When Cd2(CN2)F2 in No. 12 is calculated with r2SCAN, the E_hull is 36 meV per atom, the crystal binding energy relative to isolated atoms is 4.06 eV/atom and the density ρ is 4.95 g/cm3.